Computed values

formula	space group	functional	size of the longitudinal piezoelectric coefficient d along c [pC/N]
Y2Ba4NaB8O18IBr2	P42nm	r²SCAN, for one domain at 0 K	10.2